First-principles data

[r2SCAN] Ti₄Rh₃Pt₂ (space group C2/m): absorption of a small sphere in water (400 to 700 nm) = 9.0 μm²/μm³, absorption of a small sphere in water (700 to 1350 nm) = 4.3 μm²/μm³
[r²SCAN+rVV10] AgInSbSe₄ (space group Imma) (remark: without LO-TO splitting): highest zone-center phonon frequency = 222 cm-1
[r2SCAN] Ca5NpN5 (space group C2/m): electrons outside the atoms per formula unit = 0.46
[r2SCAN] Sc₂CoSi₃ (space group Cm): electrons per atom (filled shells, Sc 3d) = 2.0, band centre from the Fermi level (filled shells, Sc 3d) = -2.21 eV, electrons per atom (filled shells, Co 3d) = 8.1, band centre from the Fermi level (filled shells, Co 3d) = -1.91 eV, electrons per atom (filled shells, Si 3p) = 3.0, band centre from the Fermi level (filled shells, Si 3p) = -3.81 eV
[r²SCAN+rVV10] P4/mmm MnGa(001) on F-43m ZnTe(100) (remark: this method failed a lab check: work of separation): work of separation = 1.82 J/m²
[r²SCAN+rVV10 with HSE06 band edges] tetragonal SnO(001)/cubic ZnS(100) heterojunction: valence offset (film less substrate) = 0.96 eV, conduction offset (film less substrate) = -2.20 eV
[r²SCAN+rVV10 and r²SCAN] Ca₃AlSb₃ (space group Pnma): electron Frohlich coupling = 0.604, electron polaron binding = 15 meV, electron polaron mass = 0.36 m_e, hole Frohlich coupling = 0.569, hole polaron binding = 14 meV, hole polaron mass = 0.45 m_e
[r2SCAN] CdBeS2 (space group Pmc21) (remark: signs depend on the cell's orientation): ions' part of the Pockels coefficient (r33) = -0.22 pm/V, ions' part of the Pockels coefficient (r23) = 0.51 pm/V, ions' part of the Pockels coefficient (r42) = 0.11 pm/V, ions' part of the Pockels coefficient (r51) = 0.41 pm/V, ions' part of the Pockels coefficient (r13) = -0.08 pm/V
[HSE06] CaZnPb (space group P63mc): calculated band gap with spin-orbit coupling = 0.00 eV
[r2SCAN] Cd₃Se₂Te (space group P3m1): formation energy = -0.7 eV/atom
[r2SCAN] Zr₆RhGe₂ (space group P6̄2m): formation energy = -0.7 eV/atom
[r2SCAN] Tl₂CoSnTe₄ (space group I4̄2m): net magnetic moment = 0.0 μB/atom
[r2SCAN] Ta3Be2B4 (space group C2/m): states at the Fermi level = 0.17 per eV per atom
[r2SCAN] MgCo₃B₂ (space group P6/mmm): formation energy = -0.2 eV/atom
[HSE06] RbPd2F5 (space group Imma): electronic permittivity = 2.81, refractive index = 1.67, birefringence = 0.078, reflectance below the gap = 0.064, electronic polarisability = 11.7 Å³ per formula unit
[r2SCAN] BaRh(PO₄)₂ (space group C2/m): states at the Fermi level = 0.22 per eV per atom
[optB88-vdW] Rh4NiPtAl6 (space group I4/mmm): volume = 14 Å³/atom
[r2SCAN] monoclinic ZrO₂ (space group P2₁/c), lanthanum at the zirconium position paired with carbon at the oxygen position: metastable transition level above valence band (+4/+3) = 1.29 eV, metastable transition level above valence band (+3/+2) = 2.28 eV, metastable transition level above valence band (+2/+1) = 2.28 eV, metastable transition level above valence band (+1/0) = 2.19 eV, metastable transition level above valence band (-1/-2) = 3.02 eV, metastable transition level above valence band (-2/-3) = 2.69 eV
[r2SCAN] AuRhF₅ (space group C2/c): electrons per atom (filled shells, Au 5d) = 9.2, band centre from the valence band top (filled shells, Au 5d) = -2.47 eV, electrons per atom (filled shells, Rh 4d) = 7.0, band centre from the valence band top (filled shells, Rh 4d) = -2.22 eV, electrons per atom (filled shells, F 2p) = 5.6, band centre from the valence band top (filled shells, F 2p) = -4.67 eV
[r2SCAN] Dy₄Mg₃Co₂ (space group P2/m), (101̄) facet: surface energy = 0.9 J/m2
[r²SCAN+rVV10] ScGeTe₃ (space group P2₁/m): band centre from the Fermi level (filled shells, Te 5s) = -10.76 eV, electrons per atom (filled shells, Te 5p) = 4.4, band centre from the Fermi level (filled shells, Te 5p) = -2.22 eV
[r2SCAN] VWB₂ (space group Amm2): absorption of a small sphere in water (400 to 700 nm) = 15 μm²/μm³, absorption of a small sphere in water (700 to 1350 nm) = 5.1 μm²/μm³
[r²SCAN+rVV10 shifted to the HSE06 gap] CsRbOsO4 (space group I-4): refractive index at long wavelengths = 1.75, electronic permittivity = 3.08, refractive index at 589 nm = 1.81, birefringence at long wavelengths = 0.213, birefringence at 589 nm = 0.248, Abbe number = 14
[r2SCAN] YPdPtAu (space group Pmmm): colour CIELAB (L*) = 81, colour CIELAB (a*) = -1, colour CIELAB (b*) = 0.00, colour CIELAB (C*) = 1